Calculated properties

At the r2SCAN with spin–orbit coupling level, Ni2 Pt3 Sr1 (space group P6/mmm) shows a μ_orb of Ni (spins ∥ c) of 0.021 Bohr magnetons. At the r2SCAN meta-GGA level, Au1 In2 Ti1 (space group P4/mmm) shows an elastic modulus c11 of 139 GPa, an elastic modulus c12 of 66.6 GPa, an elastic modulus c13 of 79.0 GPa, an elastic modulus c33 of 146 GPa, an elastic modulus c44 of 48.6 GPa and an elastic modulus c66 of 49.6 GPa. At the r2SCAN meta-GGA level, C12 Li2 Na1 (space group P6/mmm) shows a shear modulus of 110 GPa and a Young modulus of 268 GPa. At the RPA@r2SCAN level, PbTlSeBr (space group R3m) shows a heat of formation of -0.79 eV atom⁻¹. At the ωB97X level, NaBiHf2O6 (space group C2/m) shows a calculated E_g^dir of 8.889 eV. At the r2SCAN with HSE06 band edges level, In on Bi's site in BiInO3 (space group Pna21) (remark: further charges may be stable) shows a ZPL for capture of a valence-band hole (initial charge state -2) of 2.98 eV, an E_rel (h⁺ capture at q = -2) of 1.02 eV, an average phonon energy ⟨ħω⟩ for hole trapping at a defect of charge -2 of 42 meV, a lower bound on the Huang–Rhys factor S for hole capture in charge state -2 of 24.5, a classical NMP hole-capture barrier (initial charge state -2) of 0.94 eV and a vertical emission energy for radiative hole capture by the -2 state of 1.96 eV. At the r2SCAN meta-GGA level, Al1 N2 Ti4 (space group Cmcm) shows a reflectivity at 450 nm of 50 %, a reflectivity at 550 nm of 51 %, a reflectivity at 633 nm of 51 % and a reflectivity at 650 nm of 51 %. At the r2SCAN, against HSE06's band edges level, P on N's site in Mg3BN3 (space group P4/mmm) shows a donor ionization energy of 0.50 eV and a deepest defect level measured from the nearest band edge of 0.50 eV.